r2SCAN+rVV10 shifted to the HSE06 gap run on LiTlZnTe2 in C2/m finished: n∞ = 2.92, high-frequency dielectric constant = 8.50, index of refraction at 589 nm = 3.44, birefringence in the long-wavelength limit = 0.228, double refraction for 589 nm light = 0.419, lowest photon energy with direct absorption coefficient α_dir ≥ 1 μm⁻¹ = 2.19 eV
r2SCAN run on tetragonal K2VFCl4 in #123, Hf on the vanadium site (Hf_V), sublattice concentration 1/4 (remark: doubtful: two programs disagree under PBEsol) finished: energy of substitution = -3.26 eV